Simulation summary

rhombohedral Li₃VO₄·6H₂O in R3 by DFT-r2SCAN => strongest infrared line 3047 cm-1, strongest infrared line's intensity 8465 km/mol, total infrared intensity 39872 km/mol, highest polar longitudinal frequency 3259 cm-1
wolframite InTaO4 in P2/c by DFT-r2SCAN => strongest infrared line 615 cm-1, strongest infrared line's intensity 1327 km/mol, total infrared intensity 6489 km/mol, highest polar longitudinal frequency 812 cm-1
monoclinic MnPS₃ in C2/m by PBEsol+U => strongest infrared line 558 cm-1, strongest infrared line's intensity 477 km/mol, total infrared intensity 1569 km/mol, highest polar longitudinal frequency 589 cm-1
monoclinic LaHfF₇ in P2₁ by DFT-r2SCAN => strongest infrared line 465 cm-1, strongest infrared line's intensity 702 km/mol, total infrared intensity 3303 km/mol, highest polar longitudinal frequency 632 cm-1
hexagonal RbCa(CO₃)F in P6̄2m by DFT-r2SCAN => strongest infrared line 1441 cm-1, strongest infrared line's intensity 2428 km/mol, total infrared intensity 3775 km/mol, highest polar longitudinal frequency 1535 cm-1
orthorhombic CrTa₂O₅N in Pmn2₁ by r2SCAN+U and HSE06 => strongest infrared line 227 cm-1, strongest infrared line's intensity 3736 km/mol, total infrared intensity 15220 km/mol, highest polar longitudinal frequency 872 cm-1